Simulation summary

| compound | space group | functional | result |
|---|---|---|---|
| Li2 Si1 Sr1 Te4 | P3121, trigonal | r2SCAN+rVV10 | unit-cell volume (24 atoms) 746.6 Å³ |
| La<sub>5</sub>Sn<sub>3</sub>I | P6<sub>3</sub>/mcm | r²SCAN | cell volume V (18 atoms) 593.8 Å³ |
| GdBiO3 | Cm | PBEsol | unit cell volume 337.5 Å³; number of atoms in the cell 20 |
| PdRe<sub>2</sub>O<sub>8</sub> | C222<sub>1</sub> | vdW-DF3-opt2 | cell volume (44 atoms) 675.0 Å³; volume per atom 15.34 Å³ |
| PbSc<sub>2</sub>O<sub>4</sub> | Pnma | r2SCANh | unit cell volume (Z = 4) 356.2 Å³; volume per atom 12.72 Å³ |
| GeZrO<sub>3</sub> | P4mm | LAK | cell volume (Z = 1) 72.85 Å³ |
| L12 YAl3 | Pm-3m | PET-MAD-S 1.6 (machine-learned potential) | cell volume V (Z = 1) 76.78 Å³; volume per atom 19.20 Å³ |
| FePbGe | Ima2 | MACE-MPA-0 (machine-learned potential) | volume of the conventional unit cell (12 atoms) 223.8 Å³; volume per atom 18.65 Å³ |
| La<sub>2</sub>OsRhSi<sub>4</sub> | Amm2 | PBEsol | conventional cell volume (16 atoms) 298.5 Å³ |
| half-Heusler LaPtBi | F-43m | CHGNet 0.3.0 (machine-learned potential) | cell volume V (12 atoms) 338.3 Å³ |
| SrNbO3 | R-3c | r²SCAN | unit cell volume (hexagonal axes, Z = 6) 393.6 Å³ |
| KNaCe<sub>2</sub>S<sub>4</sub> | Imma | r2SCAN+rVV10 | volume of the conventional unit cell 842.9 Å³; number of formula units Z 4; volume per atom 26.34 Å³ |
| rock-salt ZrN | Fm-3m | PBE | unit cell volume 97.69 Å³; number of atoms in the cell 8; volume per atom 12.21 Å³ |
| Ba<sub>2</sub>WTiO<sub>6</sub> | Fm-3m | TM | unit-cell volume (Z = 4) 523.6 Å³ |
| Mn<sub>3</sub>SnO | P-4m2 | PBE | unit-cell volume 72.94 Å³; number of formula units Z 1; volume per atom 14.59 Å³ |
| KHgAs<sub>3</sub>O<sub>6</sub> | R3 | LDA | unit cell volume (hexagonal axes, Z = 3) 606.9 Å³ |
| SbTeBr | P3m1 | r2SCAN+rVV10 | unit cell volume 99.87 Å³; number of atoms in the cell 3 |
| alpha-WO<sub>3</sub> | P4/nmm | PBEsol | unit cell volume (8 atoms) 111.1 Å³; volume per atom 13.88 Å³ |
| Pt<sub>2</sub>CuIn | I4/mmm | PET-OMat-S (machine-learned potential) | conventional cell volume (8 atoms) 126.6 Å³ |
| LiMnGeF<sub>7</sub> | Pnn2 | r2SCAN+rVV10 | unit cell volume (40 atoms) 454.4 Å³; volume per atom 11.36 Å³ |
| LT-TiPtGe | - | mBEEF | unit cell volume (12 atoms) 206.7 Å³; volume per atom 17.23 Å³ |
| LiFePdF<sub>6</sub> | P-42<sub>1</sub>m | r2SCAN+U | volume of the unit cell 216.2 Å³; number of atoms in the cell 18 |
| InSbSTe<sub>2</sub> | R3m | PET-OMat-S+D3(BJ) (machine-learned potential) | unit cell volume (hexagonal axes) 425.5 Å³; number of atoms in the cell 15 |
| Sn<sub>3</sub>SeTe<sub>2</sub> | I4/mmm | r²SCAN | conventional cell volume 367.9 Å³; number of formula units Z 2 |